anti-post-perovskite V$_3$PN; r²SCAN (remark: without LO-TO splitting); highest Γ-point phonon frequency: 667 1/cm
stannite Cu2CdSiTe4 (I-42m), +3% biaxial strain in the (110) plane; PBEsol (remark: without LO-TO splitting); highest Γ-point phonon frequency: 332 1/cm
TlI3 (Pnma); r²SCAN+rVV10 (remark: without LO-TO splitting); highest Γ-point phonon frequency: 154 1/cm
Mn(PO$_4$)F (#2); r²SCAN+U (remark: without LO-TO splitting); highest Γ-point phonon frequency: 1109 1/cm